Ba2Sc2O5 (Pbam), electrons by r2SCAN + SOC → Seebeck coefficient at 600 K (doping 1e+18 per cm³) -619 μV/K, Seebeck coefficient at 600 K (doping 1e+19 per cm³) -422 μV/K, Seebeck coefficient at 600 K (doping 1e+20 per cm³) -234 μV/K, Seebeck coefficient at 600 K (doping 1e+21 per cm³) -85 μV/K
GeSiSe₃ (C2/m, monoclinic), holes by HSE06 + SOC → Seebeck coefficient at 600 K (doping 1e+18 per cm³) 632 μV/K, Seebeck coefficient at 600 K (doping 1e+19 per cm³) 434 μV/K, Seebeck coefficient at 600 K (doping 1e+20 per cm³) 237 μV/K, Seebeck coefficient at 600 K (doping 1e+21 per cm³) 45 μV/K
Al₁₁InO₁₇ (P6₃/mmc, hexagonal), electrons by HSE06 + SOC → Seebeck coefficient at 600 K (doping 1e+18 per cm³) -708 μV/K, Seebeck coefficient at 600 K (doping 1e+19 per cm³) -509 μV/K, Seebeck coefficient at 600 K (doping 1e+20 per cm³) -311 μV/K, Seebeck coefficient at 600 K (doping 1e+21 per cm³) -111 μV/K
MoBaON₂ (C222₁, orthorhombic), holes by r2SCAN + SOC (remark: The undoped crystal's own electrons and holes change the coefficient by 10 μV/K or more up to 10¹⁸ per cm³ at 900 K, and the second set's often at heavier doping and lower temperature too. Those values hang on the gap, and on giving electrons and holes the same relaxation time. r2SCAN usually makes a gap too narrow. HSE06 gives these bands a gap of 1.85 eV) → Seebeck coefficient at 600 K (doping 1e+18 per cm³) 753 μV/K, Seebeck coefficient at 600 K (doping 1e+19 per cm³) 555 μV/K, Seebeck coefficient at 600 K (doping 1e+20 per cm³) 362 μV/K, Seebeck coefficient at 600 K (doping 1e+21 per cm³) 188 μV/K
ZnMgCaF₆ (P-31c, trigonal), electrons by r2SCAN + SOC → Seebeck coefficient at 600 K (doping 1e+18 per cm³) -508 μV/K, Seebeck coefficient at 600 K (doping 1e+19 per cm³) -312 μV/K, Seebeck coefficient at 600 K (doping 1e+20 per cm³) -137 μV/K
Ba3Al3P5 (R-3c), holes by r2SCAN + SOC → Seebeck coefficient at 600 K (doping 1e+18 per cm³) 662 μV/K, Seebeck coefficient at 600 K (doping 1e+19 per cm³) 463 μV/K, Seebeck coefficient at 600 K (doping 1e+20 per cm³) 264 μV/K, Seebeck coefficient at 600 K (doping 1e+21 per cm³) 59 μV/K
B-V₂O₅ (C2/c, monoclinic), electrons by HSE06 + SOC → Seebeck coefficient at 600 K (doping 1e+18 per cm³) -712 μV/K, Seebeck coefficient at 600 K (doping 1e+19 per cm³) -514 μV/K, Seebeck coefficient at 600 K (doping 1e+20 per cm³) -317 μV/K, Seebeck coefficient at 600 K (doping 1e+21 per cm³) -131 μV/K
Se₂O₅ (P2₁/c, monoclinic), holes by r2SCAN + SOC → Seebeck coefficient at 600 K (doping 1e+18 per cm³) 735 μV/K, Seebeck coefficient at 600 K (doping 1e+19 per cm³) 537 μV/K, Seebeck coefficient at 600 K (doping 1e+20 per cm³) 340 μV/K, Seebeck coefficient at 600 K (doping 1e+21 per cm³) 154 μV/K
SnSiO₃ (R-3, rhombohedral), electrons by HSE06 + SOC → Seebeck coefficient at 600 K (doping 1e+18 per cm³) -691 μV/K, Seebeck coefficient at 600 K (doping 1e+19 per cm³) -492 μV/K, Seebeck coefficient at 600 K (doping 1e+20 per cm³) -294 μV/K, Seebeck coefficient at 600 K (doping 1e+21 per cm³) -103 μV/K
Al₄SrO₇ (C2/c, monoclinic), holes by r2SCAN + SOC → Seebeck coefficient at 600 K (doping 1e+18 per cm³) 717 μV/K, Seebeck coefficient at 600 K (doping 1e+19 per cm³) 518 μV/K, Seebeck coefficient at 600 K (doping 1e+20 per cm³) 319 μV/K, Seebeck coefficient at 600 K (doping 1e+21 per cm³) 107 μV/K
rock-salt ScN (Fm-3m), electrons by HSE06 + SOC → Seebeck coefficient at 600 K (doping 1e+18 per cm³) -544 μV/K, Seebeck coefficient at 600 K (doping 1e+19 per cm³) -348 μV/K, Seebeck coefficient at 600 K (doping 1e+20 per cm³) -164 μV/K, Seebeck coefficient at 600 K (doping 1e+21 per cm³) -47 μV/K
NaKGeO₃ (Pna2₁, orthorhombic), holes by r2SCAN + SOC (remark: The holes are so heavy that they may hop rather than move in bands, which the calculation assumes) → Seebeck coefficient at 600 K (doping 1e+18 per cm³) 816 μV/K, Seebeck coefficient at 600 K (doping 1e+19 per cm³) 618 μV/K, Seebeck coefficient at 600 K (doping 1e+20 per cm³) 419 μV/K, Seebeck coefficient at 600 K (doping 1e+21 per cm³) 219 μV/K
TaSb₂ (C2/m, monoclinic), electrons by HSE06 + SOC → Seebeck coefficient at 600 K (doping 1e+18 per cm³) -31 μV/K, Seebeck coefficient at 600 K (doping 1e+19 per cm³) -32 μV/K, Seebeck coefficient at 600 K (doping 1e+20 per cm³) -46 μV/K, Seebeck coefficient at 600 K (doping 1e+21 per cm³) -47 μV/K
Li₂PtO₆H₆ (P-3, trigonal), electrons by HSE06 + SOC → Seebeck coefficient at 600 K (doping 1e+18 per cm³) -739 μV/K, Seebeck coefficient at 600 K (doping 1e+19 per cm³) -541 μV/K, Seebeck coefficient at 600 K (doping 1e+20 per cm³) -344 μV/K, Seebeck coefficient at 600 K (doping 1e+21 per cm³) -160 μV/K
RhBa₂TeO₆ (R-3m, rhombohedral), electrons by HSE06 + SOC → Seebeck coefficient at 600 K (doping 1e+18 per cm³) -739 μV/K, Seebeck coefficient at 600 K (doping 1e+19 per cm³) -541 μV/K, Seebeck coefficient at 600 K (doping 1e+20 per cm³) -343 μV/K, Seebeck coefficient at 600 K (doping 1e+21 per cm³) -147 μV/K
BiGa3(BO3)4 (R32), electrons by HSE06 + SOC → Seebeck coefficient at 600 K (doping 1e+18 per cm³) -766 μV/K, Seebeck coefficient at 600 K (doping 1e+19 per cm³) -568 μV/K, Seebeck coefficient at 600 K (doping 1e+20 per cm³) -369 μV/K, Seebeck coefficient at 600 K (doping 1e+21 per cm³) -169 μV/K
InGeSe (R-3m, rhombohedral), electrons by HSE06 + SOC → Seebeck coefficient at 600 K (doping 1e+18 per cm³) -262 μV/K, Seebeck coefficient at 600 K (doping 1e+19 per cm³) -105 μV/K
Zn₃HgS₄ (P-43m, cubic), holes by HSE06 + SOC → Seebeck coefficient at 600 K (doping 1e+18 per cm³) 692 μV/K, Seebeck coefficient at 600 K (doping 1e+19 per cm³) 494 μV/K, Seebeck coefficient at 600 K (doping 1e+20 per cm³) 300 μV/K, Seebeck coefficient at 600 K (doping 1e+21 per cm³) 129 μV/K
BiTeO4 (C2), electrons by r2SCAN + SOC → Seebeck coefficient at 600 K (doping 1e+18 per cm³) -634 μV/K, Seebeck coefficient at 600 K (doping 1e+19 per cm³) -437 μV/K, Seebeck coefficient at 600 K (doping 1e+20 per cm³) -252 μV/K, Seebeck coefficient at 600 K (doping 1e+21 per cm³) -105 μV/K
CdHgS₂ (P-4m2, tetragonal), electrons by r2SCAN + SOC (remark: The undoped crystal's own electrons and holes change the coefficient by 10 μV/K or more up to 10¹⁸ per cm³ at 900 K, and the second set's often at heavier doping and lower temperature too. Those values hang on the gap, and on giving electrons and holes the same relaxation time. r2SCAN usually makes a gap too narrow. HSE06 gives these bands a gap of 1.22 eV) → Seebeck coefficient at 600 K (doping 1e+18 per cm³) -282 μV/K, Seebeck coefficient at 600 K (doping 1e+19 per cm³) -120 μV/K
Cd4Al6MoO16 (I-43m), electrons by HSE06 + SOC → Seebeck coefficient at 600 K (doping 1e+18 per cm³) -498 μV/K, Seebeck coefficient at 600 K (doping 1e+19 per cm³) -302 μV/K, Seebeck coefficient at 600 K (doping 1e+20 per cm³) -127 μV/K
Ca2HfZrO6 (P21/c), holes by HSE06 + SOC → Seebeck coefficient at 600 K (doping 1e+18 per cm³) 762 μV/K, Seebeck coefficient at 600 K (doping 1e+19 per cm³) 564 μV/K, Seebeck coefficient at 600 K (doping 1e+20 per cm³) 370 μV/K, Seebeck coefficient at 600 K (doping 1e+21 per cm³) 197 μV/K
Bi₂Ba₂S₅ (C2/m, monoclinic), electrons by HSE06 + SOC → Seebeck coefficient at 600 K (doping 1e+18 per cm³) -586 μV/K, Seebeck coefficient at 600 K (doping 1e+19 per cm³) -390 μV/K, Seebeck coefficient at 600 K (doping 1e+20 per cm³) -215 μV/K, Seebeck coefficient at 600 K (doping 1e+21 per cm³) -82 μV/K
CaAs₂O₆ (P-31m, trigonal), holes by HSE06 + SOC (remark: The holes are so heavy that they may hop rather than move in bands, which the calculation assumes) → Seebeck coefficient at 600 K (doping 1e+18 per cm³) 886 μV/K, Seebeck coefficient at 600 K (doping 1e+19 per cm³) 688 μV/K, Seebeck coefficient at 600 K (doping 1e+20 per cm³) 490 μV/K, Seebeck coefficient at 600 K (doping 1e+21 per cm³) 292 μV/K